Computed values

We ran r²SCAN on the (10-10) surface of Ti3NbAl2C2 (P3m1) and found that its surface energy σ is 2.11 J/m2.

When Bi2PbSe4 (R-3m, #166) is calculated with r2SCAN+rVV10, the minimum directional electron effective mass is 0.14 mₑ, the largest principal value of the conduction-band effective mass tensor is 0.94 mₑ, the vertical energy gap from the conduction band edge to the next band up is 1.03 eV, the minimum CB to CB+1 separation ΔE_min around the CBM is 0.79 eV, the absolute CBM offset between spin channels is 0.00 eV and the minimum eigenvalue of the hole effective-mass tensor is 0.30 mₑ.